DFT results

DFT (r2SCAN) predicts that LiCoSn4 (space group I4/mcm) has a conventional cell volume of 481.4 Å³, a number of atoms in the cell of 24 and a volume per atom of 20.06 Å³.